First-principles data

## KScIn2F6 (space group Fm-3m)
r²SCAN results
unit cell volume (40 atoms): 730.4 Å³

## CdPO3 (space group R3)
SevenNet-0+D3(BJ) (machine-learned potential) results
unit cell volume (hexagonal axes, 30 atoms): 504.7 Å³

## In2GaAlN4 (space group R3m)
PBEsol results
unit cell volume (hexagonal axes): 314.7 Å³
number of atoms in the cell: 24

## SrCaTiSnO6 (space group Pmmm)
LDA+U results
unit cell volume: 122.6 Å³
number of formula units Z: 1

## SrSnSSe (space group P4/mmm)
PBEsol results
unit cell volume: 107.2 Å³
number of formula units Z: 1
volume per atom: 26.80 Å³

## CaBe5 (space group P6/mmm)
r²SCAN results
unit cell volume: 71.22 Å³
number of formula units Z: 1
volume per atom: 11.87 Å³

## NiAs-type MoN (space group P63/mmc)
PBEsol results
unit cell volume (Z = 2): 39.50 Å³
volume per atom: 9.876 Å³

## AgGa3As2Se2 (space group P-4m2)
SCAN results
unit cell volume: 189.8 Å³
number of atoms in the cell: 8
volume per atom: 23.72 Å³

## NaCrCl3 (space group Pnma)
r2SCAN+rVV10 results
unit cell volume (Z = 4): 421.8 Å³

## ZrNb4Mn5 (space group P4/mmm)
PET-OMat-S (machine-learned potential) results
unit cell volume (10 atoms): 147.7 Å³

## CaCu2Te2 (space group P-3m1)
HSE06 results
unit cell volume: 120.6 Å³
number of atoms in the cell: 5

## HfIrSn (space group F-43m)
vdW-DF2 results
unit cell volume (Z = 4): 276.8 Å³

## TiMo (space group C2/m)
EAM (force field) results
unit cell volume (12 atoms): 197.6 Å³

## Ag7Se2S2 (space group Cm)
r²SCAN results
unit cell volume (Z = 2): 465.5 Å³

## Sc8AlInBi2N4 (space group Imm2)
r²SCAN results
unit cell volume: 550.2 Å³
number of formula units Z: 2
volume per atom: 17.19 Å³

## BeZn3HgTe5 (space group P1)
HSE06 results
unit cell volume: 285.5 Å³
number of atoms in the cell: 10

## NdCoGa4 (space group Cmcm)
PBE results
unit cell volume: 431.5 Å³
number of atoms in the cell: 24

## Nb3Ta4Mo (space group P4/mmm)
r2SCAN+SOC results
unit cell volume: 141.3 Å³
number of formula units Z: 1

## SrTa2O6 (space group C2/m)
r²SCAN results
unit cell volume: 264.5 Å³
number of formula units Z: 2
volume per atom: 14.70 Å³

## SnO2 (space group P3221)
r²SCAN results
unit cell volume (9 atoms): 150.7 Å³
volume per atom: 16.74 Å³

## L21 MnRh2Sn
rSCAN results
unit cell volume: 246.3 Å³
number of formula units Z: 4

## RuCo2Si6 (space group Immm)
PBE results
unit cell volume (Z = 2): 244.6 Å³
volume per atom: 13.59 Å³

## LiAgGa2Se4 (space group I-4)
PBEsol results
unit cell volume: 377.9 Å³
number of atoms in the cell: 16
volume per atom: 23.62 Å³

## K2CaMgAs2 (space group P-4m2)
PBEsol results
unit cell volume (Z = 1): 175.4 Å³